r2SCAN run on CrSbSe3 [Pnma], Hg substituting for Sb, 1 in 8 finished: total magnetization of the cell = 23 μB, maximum site-projected spin moment = 3.053 μB
PBEsol run on KNbO3 [Pm], Zr substituting for K, 1 in 6 (remark: doubtful: the moment doesn't fit the electron count, so bands are partly filled on this k-mesh) finished: total magnetization of the cell = 0.651 μB, maximum site-projected spin moment = 0.059 μB